Within DFT (r2SCAN), Cu2Se2SiTe2Zn (C2) is found to have an electron effective mass along b of 0.14 mₑ, an electron effective mass in a direction tilted 30 degrees from the c axis of 0.14 mₑ and an effective mass of electrons at an angle of 30° to the normal of the (100) plane of 0.15 mₑ. Within DFT (r2SCAN), Y3Mg3Rh2Cu (P-62m) (remark: metallic, and in good metals electrons carry most of the heat) is found to have a Pugh's ductility index (B/G) of 2.72, a v_l of 4.63 km s⁻¹, a transverse speed of sound of 2.30 km s⁻¹, a v_m of 2.58 km s⁻¹, a Debye temperature T_D of 280 K and a minimum phonon thermal conductivity of 0.68 W/(m K). Within DFT (r2SCAN), Rh5Ta (Cmmm) (+0.5% biaxial strain in the (010) plane) is found to have an atomic volume of 14.3 Å3/atom. Fe2PdRh5 (I4/mmm) was studied in DFT (r2SCAN), where its Fermi-level DOS projected onto Fe 3d orbitals (per eV per Fe atom) equals 0.35, its Fermi-level DOS projected onto Rh 4d orbitals (per eV per Rh atom) equals 0.82 and its Fermi-level DOS projected onto Pd 4d orbitals (per eV per Pd atom) equals 0.37. The (1 0 0) face of alpha′-Ag3In (Pm-3m) (top layer AgIn, then 2 Ag) was studied in DFT (r2SCAN), where its workfunction equals 4.24 eV. The (0 1 0) face of Ho2Ni2Pb (Cmmm) (top layer a half layer of Pb, then Ho) was studied in DFT (r2SCAN), where its perpendicular relaxation of the outermost lead atoms away from the slab's central plane equals -0.10 angstrom. ordered Mg1.5Zn1.5Au (Cmcm) was studied in DFT (r2SCAN), where its Im ε_inter at ħω = 0.5 eV equals 165, its Im ε_inter at ħω = 0.75 eV equals 80, its Im ε_inter at ħω = 1 eV equals 52, its Im ε_inter at ħω = 1.25 eV equals 34, its Im ε_inter at ħω = 1.5 eV equals 21 and its Im ε_inter at ħω = 2 eV equals 15. Within DFT-PBEsol, LiRuSiTa (F-43m) is found to have a formation enthalpy of -0.52 eV atom⁻¹. Hf3Co2Ni (Cmmm) was studied in DFT (r2SCAN), where its minimum hafnium–cobalt bond distance d_min equals 2.74 angstrom and its minimum hafnium–nickel bond distance d_min equals 2.74 angstrom. Within DFT (r2SCAN), the (0 0 1) face of Ge2Sc5Te2 (Cmce) (top layer 2 Sc, then Ge) is found to have a local moment on the scandium atoms nearest the surface of 0.13 Bohr magnetons. Within DFT (r2SCAN), the (0 1 0) face of Co2NiPt3 (Cmmm) is found to have a surface energy of 2.20 J/m2. ordered PdIn0.75Al0.25 (P4/mmm) was studied in DFT (r2SCAN), where its compression modulus equals 140 GPa.